## CrCu8 (I4/mmm, No. 139)
GGA-PBEsol results
unit cell volume (18 atoms): 209.8 Å³

## Ag3ScZrTe5 (P21/m)
r²SCAN results
unit cell volume (20 atoms): 538.2 Å³

## Zr2SeS2 (Immm, No. 71)
r²SCAN results
unit cell volume: 215.5 Å³
number of formula units Z: 2
volume per atom: 21.55 Å³

## Ti2Si5 (Cmcm)
r²SCAN results
unit cell volume: 439.3 Å³
number of formula units Z: 4
volume per atom: 15.69 Å³

## GaBiTeSe (Cm)
MACE-MPA-0 (machine-learned potential) results
unit cell volume (Z = 6): 715.4 Å³

## W3MoSe8 (P-6m2, No. 187)
rev-vdW-DF2 results
unit cell volume: 247.0 Å³
number of formula units Z: 1
volume per atom: 20.58 Å³

## Ag2In2GaSn3 (C222, No. 21)
r2SCAN+SOC results
unit cell volume (Z = 2): 372.8 Å³
volume per atom: 23.30 Å³

## BiAs2SbSe2Te4 (Pm, No. 6)
HSE06+D3 results
unit cell volume: 581.8 Å³
number of atoms in the cell: 20

## Ti2Ag3 (Cmcm, No. 63)
HSE results
unit cell volume (20 atoms): 344.2 Å³

## AgAuAl (I4mm, No. 107)
r²SCAN results
unit cell volume: 98.46 Å³
number of formula units Z: 2

## TiRuS3 (R-3, No. 148)
r2SCAN+rVV10 results
unit cell volume (hexagonal axes, Z = 6): 505.2 Å³

## SrCaFeSnO6 (F-43m, No. 216)
GGA-PBEsol results
unit cell volume: 477.1 Å³
number of formula units Z: 4
volume per atom: 11.93 Å³

## trirutile Ta2VO6
r²SCAN results
remark: not the ground state
unit cell volume: 208.4 Å³
number of formula units Z: 2

## Ga4TeSe3 (P-3m1, No. 164)
PET-MAD-S 1.6+D3(BJ) (machine-learned potential) results
unit cell volume: 413.6 Å³
number of formula units Z: 2

## SrW4Ge (Pmma, No. 51)
r²SCAN results
unit cell volume: 1458 Å³
number of atoms in the cell: 72
volume per atom: 20.25 Å³

## LaAg5 (P6/mmm)
r²SCAN results
unit cell volume: 129.4 Å³
number of formula units Z: 1